DFT results

SrFe(AsO4)2 (C2/m) | r2SCAN+U (remark: has imaginary modes) | softest phonon mode frequency (negative if unstable) -82 cm^-1 | phonon cutoff frequency 909 cm^-1 | highest longitudinal-optic mode frequency at the Brillouin zone centre 909 cm^-1
HfNi2P2 (P-3m1) | r²SCAN | net magnetization 0.0 μ_B/atom
ZnGaAlS4 (I-4) | r²SCAN | DOS effective mass md* of the conduction band 0.29 m_e | 300 K effective density of conduction-band states NC 3.9e+18 per cm³ | energy distance from the lowest conduction band to the next 0.14 eV | hole mass 1.2 m_e | m*_DOS,h 2.9 m_e | effective density of states for holes at room temperature 1.2e+20 per cm³
PuIr3B2 (P6/mmm) | r²SCAN | shortest Ir–B distance 2.19 Å | shortest Pu–Pu distance 2.89 Å
W(BO3)2 (C2/m) | r2SCAN+rVV10 | volumetric mass density 4.72 g cm⁻³
SnTa2S2Se4 (P3m1) | TM | electronic density of states near the Fermi level (within about 0.2 eV) 0.541 states/eV per atom
Y3Cu2Ga (P21/m) | r2SCAN+rVV10 | calculated bandgap 0.0 eV
MoO3-II (P21/m), Ni on Mo's site | r2SCAN+rVV10 with HSE06 band edges | number of unpaired electrons in the +1 charge state 1 | number of unpaired electrons in the 0 charge state 2 | number of unpaired electrons in the -1 charge state 1 | number of unpaired electrons in the -2 charge state 4 | number of unpaired electrons in the -3 charge state 3